First-principles data

Fe7C3 (Pnma); RPBE; unit-cell volume: 372.0 Å³; number of formula units Z: 4
Sr2SiO4 (P21/m, monoclinic); HSE; unit-cell volume (14 atoms): 209.1 Å³